Computed values

Crystal  Symmetry  Theory  Result
Co4LaPrP4  P4/mmm, tetragonal  GGA-PBE  volume of the conventional unit cell 157.7 Å³; number of formula units Z 1
ordered TiGe0.5Si1.5  C2, monoclinic  GGA-PBEsol  volume of the unit cell 171.1 Å³; number of atoms in the cell 12